Calculated properties

Task: estimate the r2SCAN result for intermetallic FeRh$_4$ZnIn$_2$ [No. 123].
Answer: shear modulus 78.9 GPa, Young's modulus (Y) 208 GPa, Poisson ratio 0.32, crystal density 10.6 g/cm3, incompressibility K 188 GPa and universal anisotropy factor A$_U$ 0.29

Measurements on TaSe2 (P-3m1) find a density of 8.569 g/cm³ (1T). Measurements on TaSe2 (phase not stated) find a bulk modulus of 44 GPa.
Q: What does r²SCAN+rVV10 give for 1T-TaSe$_2$ [No. 164]?
A: The shear modulus is 30.5 GPa, the Young's modulus (Y) is 74.3 GPa, the Poisson ratio is 0.22, the crystal density is 8.49 g/cm3, the incompressibility K is 37.0 GPa and the universal anisotropy factor A$_U$ is 3.4.